crystal & space group & method & result \\
\hline
C$_{11}$H$_{11}$NOS$_2$ & P-1, triclinic & r2SCAN+rVV10 shifted to the HSE06 gap & refractive index n (λ → ∞) 1.95; ε$_{inf}$ 3.81; n at 589 nm 2.08; long-wavelength birefringence 0.685; Δn at 589 nm 0.911; direct absorption onset at α = 1 μm⁻¹ 3.07 eV \\
Cs$_2$Re$_2$S$_5$ & R-3c, rhombohedral & r2SCAN+rVV10 shifted to the HSE06 gap & refractive index n (λ → ∞) 2.48; ε$_{inf}$ 6.13; n at 589 nm 2.71; long-wavelength birefringence 0.031; Δn at 589 nm 0.079; direct absorption onset at α = 1 μm⁻¹ 1.90 eV \\
K3VCl6 & P21/c & r2SCAN+U+rVV10 shifted to the HSE06 gap & refractive index n (λ → ∞) 1.67; ε$_{inf}$ 2.78; n at 589 nm 1.70; long-wavelength birefringence 0.005; Δn at 589 nm 0.006; Abbe number 31 \\
C$_{12}$H$_{14}$Br$_2$CdN$_2$ & P2$_1$/c, monoclinic & r2SCAN+rVV10 shifted to the HSE06 gap & refractive index n (λ → ∞) 1.79; ε$_{inf}$ 3.21; n at 589 nm 1.83; long-wavelength birefringence 0.242; Δn at 589 nm 0.267; Abbe number 28 \\
KZrSe2F & P21/m & r2SCAN+rVV10 shifted to the HSE06 gap & refractive index n (λ → ∞) 2.39; ε$_{inf}$ 5.72; n at 589 nm 2.89; long-wavelength birefringence 0.636; Δn at 589 nm 1.457; direct absorption onset at α = 1 μm⁻¹ 2.19 eV \\
C23H27BrO4 & P1 & r2SCAN+rVV10 shifted to the HSE06 gap & refractive index n (λ → ∞) 1.68; ε$_{inf}$ 2.81; n at 589 nm 1.71; long-wavelength birefringence 0.198; Δn at 589 nm 0.227; Abbe number 31 \\
C$_{17}$H$_{19}$Co & P2$_1$, monoclinic & r2SCAN+rVV10 shifted to the HSE06 gap & refractive index n (λ → ∞) 1.84; ε$_{inf}$ 3.37; n at 589 nm 1.90; long-wavelength birefringence 0.105; Δn at 589 nm 0.134; Abbe number 18 \\
YAgO$_3$ & Pbcm, orthorhombic & r2SCAN shifted to the HSE06 gap & refractive index n (λ → ∞) 2.40; ε$_{inf}$ 5.78; n at 589 nm 2.60; long-wavelength birefringence 0.405; Δn at 589 nm 0.524; Abbe number 7.9 \\
Tl2GaBr3 & Immm & r2SCAN+rVV10 shifted to the HSE06 gap & refractive index n (λ → ∞) 2.29; ε$_{inf}$ 5.24; n at 589 nm 2.47; long-wavelength birefringence 0.020; Δn at 589 nm 0.021; direct absorption onset at α = 1 μm⁻¹ 2.47 eV \\
C8H13F2N3O3S & P21 & r2SCAN+rVV10 shifted to the HSE06 gap & refractive index n (λ → ∞) 1.71; ε$_{inf}$ 2.92; n at 589 nm 1.74; long-wavelength birefringence 0.209; Δn at 589 nm 0.240; Abbe number 29 \\
Mg$_2$VN$_3$ & C2/c, monoclinic & r2SCAN shifted to the HSE06 gap & refractive index n (λ → ∞) 2.72; ε$_{inf}$ 7.39; n at 589 nm 3.22; long-wavelength birefringence 0.429; Δn at 589 nm 1.077; direct absorption onset at α = 1 μm⁻¹ 1.80 eV \\
lanthanum copper oxytelluride & P4/nmm, tetragonal & r2SCAN shifted to the HSE06 gap & refractive index n (λ → ∞) 2.73; ε$_{inf}$ 7.45; n at 589 nm 2.99; long-wavelength birefringence 0.069; Δn at 589 nm 0.125; direct absorption onset at α = 1 μm⁻¹ 2.40 eV \\
Cs$_3$K$_2$TlBr$_6$ & C2/m, monoclinic & r2SCAN+rVV10 shifted to the HSE06 gap & refractive index n (λ → ∞) 1.71; ε$_{inf}$ 2.93; n at 589 nm 1.75; long-wavelength birefringence 0.007; Δn at 589 nm 0.008; Abbe number 28 \\
K$_2$TbDySe$_4$ & P2/m, monoclinic & r2SCAN+rVV10 shifted to the HSE06 gap & refractive index n (λ → ∞) 2.29; ε$_{inf}$ 5.23; n at 589 nm 2.43; long-wavelength birefringence 0.127; Δn at 589 nm 0.176; direct absorption onset at α = 1 μm⁻¹ 3.46 eV \\
CsTiP$_2$S$_8$ & Cc, monoclinic & r2SCAN+rVV10 shifted to the HSE06 gap & refractive index n (λ → ∞) 2.28; ε$_{inf}$ 5.19; n at 589 nm 2.50; long-wavelength birefringence 0.127; Δn at 589 nm 0.161; direct absorption onset at α = 1 μm⁻¹ 2.45 eV \\
Fr$_2$Rb$_3$AtO$_6$ & C2/m, monoclinic & r2SCAN shifted to the HSE06 gap & refractive index n (λ → ∞) 1.84; ε$_{inf}$ 3.38; n at 589 nm 1.90; long-wavelength birefringence 0.031; Δn at 589 nm 0.049; direct absorption onset at α = 1 μm⁻¹ 2.96 eV \\